Computed values

* FeGe2SeTe2 in Immm: DFT-PBEsol (remark: not the ground state) cell volume 268.3 Å³, number of formula units Z 2
* YGa2AlN4 in Pmm2: DFT-PBEsol cell volume 99.86 Å³, number of atoms in the cell 8
* Sr₂B in I4/mmm, tetragonal: DFT-r2SCAN cell volume 932.6 Å³, number of atoms in the cell 24
* Sn₃Ge₃Si₂ in R3m, rhombohedral: DFT-HSE06 cell volume (hexagonal axes) 635.6 Å³, number of formula units Z 3
* NiZrHfSi₃ in Pm, monoclinic: DFT-PBEsol cell volume 94.07 Å³, number of formula units Z 1, volume per atom 15.68 Å³
* W₂SSeTe₂ in P3m1, trigonal: rev-vdW-DF2 cell volume 132.8 Å³, number of formula units Z 1
* cubic Pt₃Zr: SevenNet-l3i5 (machine-learned potential) cell volume 66.68 Å³, number of formula units Z 1, volume per atom 16.67 Å³
* MoRb₂TeF₅ in P1, triclinic: r2SCAN+U cell volume (Z = 2) 418.0 Å³
* ScInN2 in Cmmm: DFT-r2SCAN cell volume 290.6 Å³, number of atoms in the cell 24
* AlW₃ in P4/nmm, tetragonal: DFT-r2SCAN cell volume 124.5 Å³, number of formula units Z 2
* Zr₃HfSi₄ in Pm, monoclinic: DFT-PBE cell volume 140.8 Å³, number of atoms in the cell 8, volume per atom 17.60 Å³
* AlIn₂N₃ in Cm, monoclinic: DFT-PBEsol cell volume 328.6 Å³, number of formula units Z 4